First-principles data

AlB2-type CrB$_{2}$ | BEEF-vdW (remark: doubtful) | MCA energy (positive for easy-axis anisotropy): 0.035 meV/atom | MAE density (easy axis if positive): 0.731 MJ/m³ | μ$_{orb}$ of the most magnetic element: -0.020 μ_B